First-principles data

[r2SCAN+U] Mn2(SO3)(OH)2 in Pnma: AFM–PM transition temperature T_N = 42 K, magnetic transition temperature (MFA) = 63 K, Weiss temperature θ_W = -55 K, energy width of the spin-wave spectrum = 7.3 meV, highest magnon speed = 2.1 km s⁻¹, min. magnon speed = 1.7 km s⁻¹
[the study of doping limits (r2SCAN+rVV10, against HSE06's band edges)] Cs2Mg3S4 in Ibam: p-type dopability limit above the valence band edge = 0.86 eV, n-type dopability limit below the conduction-band minimum (CBM) = 0.13 eV
[r²SCAN] (001)-oriented FePt2Ni6 surface in C2/m, 21.6 Å thick film: workfunction = 4.9 eV
[r²SCAN] MgGa2GeN4 in R-3: mass density = 3.53 g cm⁻³, E_coh per atom = 4.19 eV per atom
[GGA-PBEsol] Cs4TlBr5 in I4, +1% (001) biaxial strain: volume = 45 Å3/atom
[r2SCAN+rVV10] ScTa2Fe3 in P4/mmm: total magnetic moment per atom = 0.2 μB per atom
[r2SCAN+U+rVV10] Cs2CdCrCl6 in I4/mmm: Cr–Cl nearest-neighbor distance = 2.41 angstrom, Cd–Cl nearest-neighbor distance = 2.51 angstrom, Cs–Cl nearest-neighbor distance = 3.61 angstrom
[r²SCAN] Sc3Co8Zn in R3m: plasma energy ħω_p = 3.24 eV, Fermi-surface rms average of v_F = 2.38 ×10⁵ m/s, ρ·λ = 14.0 ×10⁻¹⁶ Ω m², ħω_p,min = 2.78 eV, highest plasma frequency ω_p in any direction = 3.45 eV, product of bulk resistivity and mean free path (ρ_0λ) along the optimal axis = 12.3 ×10⁻¹⁶ Ω m²
[r²SCAN] linzhiite (FeSi2): Fe 3d PDOS at E_F (states/eV/Fe atom) = 0.67, Si 3p PDOS at E_F (states/eV/Si atom) = 0.088
[r2SCAN+rVV10] Cs3CeY2S6 in C2/m: electron effective mass m* = 0.56 m₀
[r2SCAN+U shifted to the HSE06 gap] Ni2FePaO6 in R3: direct-transition absorption onset at α = 1 × 10⁴ cm⁻¹ = 3.55 eV, calculated absorption edge offset above E_g = 0.15 eV, direct-transition absorption onset at α = 10 × 10⁴ cm⁻¹ = 3.82 eV, direct contribution to the absorption coefficient at 589 nm = 0.00 per μm, photovoltaic efficiency limit of a 0.5 μm film from direct optical transitions = 1.0 %
[r²SCAN] BaRh2P2 in I4/mmm: phonon cutoff energy = 46 meV
[r2SCAN+U+rVV10] CsAgFe2Br8 in P-3: total magnetic moment per atom = 0.0 μB per atom
[HSE06 + spin-orbit coupling] GaGeF5 in Immm, conduction-band electrons: Seebeck coefficient S at T = 600 K and doping concentration 1e+18 cm⁻³ = -630 μV K⁻¹, Seebeck coefficient S at T = 600 K and doping concentration 1e+19 cm⁻³ = -432 μV K⁻¹, Seebeck coefficient S at T = 600 K and doping concentration 1e+20 cm⁻³ = -241 μV K⁻¹, Seebeck coefficient S at T = 600 K and doping concentration 1e+21 cm⁻³ = -82 μV K⁻¹
[r²SCAN] YSeF in R-3m: basal-plane hole effective mass = 0.55 m₀, hole effective mass along [001] = 2.0 m₀
[r2SCAN + spin-orbit coupling] CoNi3Ga4 in I4/mmm: orbital moment μ_L of Co for spins parallel to the c axis = 0.045 μB, m_orb(Co) for M ∥ a = 0.048 μB
[r²SCAN] Y3Ir8Zn in R3m: mass density = 14.8 g cm⁻³
[r²SCAN] Y3Ni2Al7 in R-3m: volume-normalized absorption cross section of a small nanosphere in water (400–700 nm) = 12 μm²/μm³, volume-normalized absorption cross section of a small nanosphere in water (700–1350 nm) = 6.6 μm²/μm³
[r2SCAN + spin-orbit coupling] GeO in Pmn21: intrinsic Seebeck coefficient along the a axis at 600 K = -585 μV K⁻¹, intrinsic Seebeck coefficient along the a axis at 900 K = -445 μV K⁻¹, thermopower S (undoped, b direction, 600 K) = -142 μV K⁻¹, thermopower S (undoped, b direction, 900 K) = -99 μV K⁻¹, Seebeck coefficient S_c of the undoped material at 600 K = 322 μV K⁻¹, Seebeck coefficient S_c of the undoped material at 900 K = 234 μV K⁻¹
[r²SCAN] Ca2In7Sn2 in C2/m: plasma energy ħω_p = 4.85 eV, Fermi-surface rms average of v_F = 7.66 ×10⁵ m/s, ρ·λ = 17.3 ×10⁻¹⁶ Ω m², ħω_p,min = 4.57 eV, highest plasma frequency ω_p in any direction = 5.20 eV, product of bulk resistivity and mean free path (ρ_0λ) along the optimal axis = 15.2 ×10⁻¹⁶ Ω m²
[r2SCAN+rVV10] C12H9Br2NO2S in P-1: average Bader charge of C = 0.00 e, average Bader charge of H = 0.13 e, average Bader charge of O = -1.39 e, average Bader charge of N = -1.42 e, average Bader charge of S = 3.15 e, average Bader charge of Br = -0.07 e
[r²SCAN] ordered PtIn0.5Al0.5 in Pmmm: L* value = 80, colour parameter a* = -2, CIE 1976 b* coordinate = 3, C*_ab = 4
[r²SCAN] Bi2O2Te in I4/mmm, +0.8% (110) biaxial strain (remark: without LO-TO splitting): top zone-centre optical mode = 397 cm⁻¹
[r2SCAN with HSE06 band edges] ScTiSbO6 in P-31c, Si on Sb's site: number of singly occupied orbitals in the +2 charge state = 1, number of singly occupied orbitals in the +1 charge state = 0.00, number of singly occupied orbitals in the 0 charge state = 1, number of singly occupied orbitals in the -1 charge state = 0.00
[r²SCAN] (011)-oriented alpha-Ca(BH4)2 surface in Fddd, B-terminated, with 3 H beneath: direction-averaged surface stress (tensile positive) = 0.0 N/m
[r2SCAN+rVV10] Pm-3m FeNi3(100) on Fm-3m LiCl(100) (remark: this method failed a lab check: work of separation): work of separation = 0.72 J/m2
[r²SCAN] Ti2TaMo3 in Cmmm, +2% axial strain in the [100] direction: volume = 16 Å3/atom
[r2SCAN+D3(BJ)] SiBr4 in C2/c, at 8 GPa: calculated bandgap energy = 4.3 eV
[MACE-MPA-0 (machine-learned potential)] Zr5Sb in Cmmm (remark: doubtful: it relaxed to a cell whose proportions differ from the given one's by over 8%; without LO-TO splitting): top zone-centre optical mode = 150 cm⁻¹
[PET-OMAD-S (machine-learned potential)] CuInGa4Se8 in P-42m: lowest zone-centre optic mode frequency (negative when imaginary) = 50.64 cm⁻¹, isotropic average of the lattice thermal conductivity tensor at room temperature = 4.766 W/m·K, lattice thermal conductivity perpendicular to the c axis at room temperature = 5.322 W/m·K, lattice thermal conductivity in the c direction at room temperature = 3.654 W/m·K, lattice thermal conductivity (κ_xx + κ_yy + κ_zz)/3 at room temperature with one isotope per element = 4.842 W/m·K
[r²SCAN] amorphous Zr2Al2O7, In on Al's site, mean over sites, Fermi level at the valence band's top, against tetragonal In and fcc Al (remark: the same calculation in HSE06 failed its lab check; a learned potential made the glass): defect formation energy (q = +1) = 4.14 eV, defect formation energy (q = 0) = 4.28 eV, defect formation energy (q = -1) = 8.20 eV, defect formation energy (q = -2) = 11.29 eV
[r2SCAN+rVV10] LiAgBr3 in Cc: Li-site V_zz = 0.03 ×10²¹ V/m², Ag-site V_zz = -3.35 ×10²¹ V/m², quadrupole asymmetry parameter for silver = 0.33